First-principles data

compound & space group & theory & result \\
\hline
FeSi$_2$ & P4/mmm & rVV10 & unit cell volume (3 atoms) 38.14 Å³ \\
GaSc$_2$CaO & P4/mmm & r2SCAN & unit cell volume (5 atoms) 89.05 Å³; volume per atom 17.81 Å³ \\
MoAl$_2$GaTe$_6$ & P1 & r2SCAN+rVV10 & conventional cell volume (Z = 8) 2438 Å³; volume per atom 30.48 Å³ \\
cubic V$_4$GaSe$_8$ & - & PBE & cell volume 1074 Å³; number of atoms in the cell 52; volume per atom 20.65 Å³ \\
Ag3Mo3O9(AsO4) & P-1 & r2SCAN & cell volume V (40 atoms) 538.0 Å³ \\
YPb2SbO6 & C2/m & PBEsol & volume of the conventional unit cell (Z = 2) 284.2 Å³; volume per atom 14.21 Å³ \\
ZnSiAsP & I2$_1$2$_1$2$_1$ & r2SCAN & unit-cell volume 322.4 Å³; number of formula units Z 4 \\
Ni$_4$TiSc$_3$ & Fmmm & PET-OMat-S (machine-learned potential) & unit-cell volume 489.0 Å³; number of formula units Z 4 \\
Zr$_2$Sr$_3$O$_7$ & I4/mmm & PBE & volume of the conventional unit cell 366.6 Å³; number of formula units Z 2 \\
Mg2SnGeN4 & Pc & r2SCAN & unit cell volume 204.8 Å³; number of formula units Z 2; volume per atom 12.80 Å³ \\
In$_5$Si & Cmmm & r2SCAN & conventional cell volume 300.5 Å³; number of atoms in the cell 12 \\
scheelite-type WCaO$_4$ & - & SOGGA & cell volume (24 atoms) 306.3 Å³ \\